Mg2Cd5Zn2S9 (C2) by r²SCAN+rVV10 → shear elastic modulus 20 GPa, modulus of elasticity in tension 55 GPa
MgZr6Rh5 (Immm) by r2SCAN → mean atoms-in-molecules (AIM) basin volume for Mg 5.8 Å3, mean atoms-in-molecules (AIM) basin volume for Zr 14.8 Å3, mean atoms-in-molecules (AIM) basin volume for Rh 25.0 Å3
L12 yttrium trialuminide by r2SCAN (remark: metallic, and in good metals electrons carry most of the heat) → Wiedemann–Franz estimate of κe at T = 300 K 91 W/m-K, K/G 1.17, longitudinal speed of sound 6.91 km/s, S-wave velocity VS 4.37 km/s, average elastic wave velocity vm 4.81 km/s, Debye temperature θD 535 K, lower limit of lattice thermal conductivity 1.2 W/m-K
hexagonal SrBe3O4 (P-62c, hexagonal), N_O defect, Wyckoff site 6g, x = 0.33, y = 0, z = 0 by r²SCAN with HSE06 band edges → unpaired-electron count n_unp at a net charge of +2 1, unpaired-electron count n_unp at a net charge of 0 1, unpaired-electron count n_unp at a net charge of -1 0.00
Fd-3m MgIn2S4(100) on P42/mmc PtS(101) by r²SCAN+rVV10 → interfacial work of separation 0.820 J m-2, smallest cross-interface atomic separation 2.10 angstrom, interface dipole barrier 0.508 eV
trigonal hafnium molybdate (P-31c, trigonal), Cl_O defect, 12i site, fractional coordinates 0.05, 0.36, 0.8, growth regime where this defect forms most readily by r²SCAN+rVV10 with HSE06 band edges (remark: further charges may be stable) → formation energy with the Fermi level at midgap 0.20 eV
rhombohedral BaAs2B2O7 (R32, rhombohedral) by PBEsol → lowest zone-center optical phonon frequency (negative if imaginary) 76.00 cm-1, direction-averaged optical dielectric constant 3.688, orientationally averaged refractive index in the long-wavelength limit 1.920, signed birefringence (nε − nω) -0.136
rock-salt barium monotelluride (Fm-3m, cubic), self-trapped hole polaron by r²SCAN+rVV10 (remark: no self-trapped carrier was found) → self-trapping energy EST 0.00 eV